{"formula": "InP", "case": "Ar interstitial migration, q = 0", "xc": "HSE06 hybrid DFT", "migration barrier (in all three dimensions) [eV]": 1.03}
{"formula": "R-3c GaF3(01-12) on R-3 MgTiO3(01-12)", "xc": "r2SCAN+rVV10", "work of separation [J/m²]": 1.59, "shortest distance across [Å]": 1.89, "interface dipole [eV]": 2.76}
{"formula": "trigonal BaSr2MgSi2O8", "sg": "#164", "case": "300 K", "xc": "r2SCAN meta-GGA", "lattice thermal conductivity [W/(m K)]": 2.8, "isotopically pure lattice thermal conductivity [W/(m K)]": 2.9, "lattice thermal conductivity in 100 nm grains [W/(m K)]": 2.4, "lattice thermal diffusivity [mm²/s]": 1.2, "isochoric heat capacity [MJ/(m³ K)]": 2.33, "heat capacity weighted anharmonic linewidth percent of frequency": 2.9}
{"formula": "BeTe (110) [F-43m] covered by AlP (110) [F-43m]", "xc": "r2SCAN+rVV10 with HSE06 band edges", "valence offset (film less substrate) [eV]": -0.958, "conduction offset (film less substrate) [eV]": -1.08}